Calculated properties

* Ca2InMoO6 (space group P21/c): r2SCAN+U Neel temperature 8.3 K, mean field temperature 11 K, Curie Weiss temperature 0.30 K, magnon bandwidth 7.3 meV, fastest magnon speed 2.2 km/s, slowest magnon speed 1.3 km/s
* Zr2AlSn (space group P21/m): r2SCAN formation energy -0.55 eV per atom